Computed values

rhombohedral dichromium trisulfide by derived from the RPA on formation and cohesion (on r2SCAN's orbitals) => negative of the RPA specific enthalpy of formation 2.227 kJ/g
Ir6ZnGa5 (Immm) by r2SCAN => stiffness coefficient c11 377 GPa, stiffness coefficient c12 182 GPa, stiffness coefficient c13 184 GPa, stiffness coefficient c22 374 GPa, stiffness coefficient c23 181 GPa, stiffness coefficient c33 376 GPa
LuV0.5P0.5O4 (I4_1/amd), configurationally random alloy by r2SCAN => formation energy from the elements -3.25 eV/atom
Ga (100) contact to Ag3PS4 (010) by r2SCAN+rVV10 with HSE06 band edges (remark: this method failed a lab check: a barrier's change between two metals on one substrate) => ΦBn 0.979 eV, ΦBp 1.32 eV
Si0.09375Ge0.90625/Al0.625Ga0.375As heterojunction grown on Ge(110) by HSE06 + spin-orbit coupling (remark: this method failed a lab check: barrier for electrons) => ΔEc (second layer relative to the first layer) 0.250 eV
SnSeS (C2/m) by r2SCAN+rVV10 => hull distance 9 meV atom⁻¹, cohesive energy 3.56 eV/atom, density 5.07 g/cm^3, heat of formation with spin-orbit effects included -0.469 eV/atom
La4IrGa3 (Pmm2) by r2SCAN => La 5d electron count per atom (filled states) 2.1, occupied La 5d band center relative to the Fermi level -1.71 eV, La 4f electron count per atom (filled states) 0.1, occupied La 4f band center relative to the Fermi level -1.32 eV, Ir 5d electron count per atom (filled states) 8.0, occupied Ir 5d band center relative to the Fermi level -2.48 eV
TiNbSn2Sb2 (P4mm) by r2SCAN => plasma energy ħω_p 2.61 eV, r.m.s. Fermi speed 4.12 ×10⁵ m/s, ρλ 30.7 ×10⁻¹⁶ Ω m², lowest free-carrier plasma energy 1.36 eV, maximum plasma frequency 3.05 eV, product of resistivity and electron mean free path along the most favourable axis 22.8 ×10⁻¹⁶ Ω m²